Simulation summary

Ag3 Hf1 Pd2 in P4/nmm; DFT (r2SCAN); cell volume V (Z = 2) 201.0 Å³
CdIrO3 in Cmcm; DFT-PBE; cell volume V (20 atoms) 235.9 Å³
F6 Pb1 Re1 in R-3m; hybrid DFT (HSE06); cell volume V (hexagonal axes) 341.5 Å³; number of formula units Z 3; volume per atom 14.23 Å³
La1 Pd8 Pt4 in I4/mmm; DFT (r2SCAN); cell volume V (Z = 2) 436.3 Å³
Se4 Si1 Zr1 in P2/m; r2SCAN+rVV10; cell volume V 309.2 Å³; number of atoms in the cell 12; volume per atom 25.77 Å³
Cu1 Hf1 Pd2 in P4/mmm; BEEF-vdW; cell volume V (4 atoms) 64.18 Å³; volume per atom 16.04 Å³
As1 Au1 K1 Rb1 in Amm2; DFT (r2SCAN); cell volume V (16 atoms) 501.2 Å³
Co3 Pt1 in P2/c; DFT (r2SCAN); cell volume V 193.3 Å³; number of formula units Z 4
Au2 K1 Sb2 Sr1 in P-6m2; r2SCAN+rVV10; cell volume V (6 atoms) 177.7 Å³
C1 Se2 in Cmce; r2SCAN+rVV10; cell volume V 339.2 Å³; number of formula units Z 4; volume per atom 28.26 Å³
Ge1 Si3 Ti1 Zr1 in C222; DFT-PBEsol; cell volume V (24 atoms) 370.9 Å³
O12 W6 Zn1 in R-3; DFT (r2SCAN); cell volume V (hexagonal axes) 682.9 Å³; number of formula units Z 3; volume per atom 11.98 Å³
Cu1 Li1 S4 Zr2 in C2/m; DFT (r2SCAN); cell volume V (16 atoms) 274.4 Å³
Rb4 Se4 Th1 in P-1; DFT-PBEsol; cell volume V 353.2 Å³; number of formula units Z 1
Ag1 Au1 Co1 Ni1 Sn4 in Cm; BEEF-vdW; cell volume V 331.8 Å³; number of atoms in the cell 16
Ag1 Cu2 Na1 Se2 in P4/nmm; DFT (r2SCAN); cell volume V 215.6 Å³; number of formula units Z 2